First-principles data

| Compound | Symmetry | Functional | Unit cell volume [Å³] | Number of formula units Z |
|---|---|---|---|---|
| YPd5Al2 | I4/mmm | SG4 | 246.4 | 2 |